* trigonal ThZnN2 (P3m1, No. 156): DFT-HSE06 calculated bandgap 2.7 eV